Simulation summary

r2SCAN+U gives Ba2GeMoO6 (space group Fm-3m, cubic) a calculated VBM–CBM gap of 1.09 eV.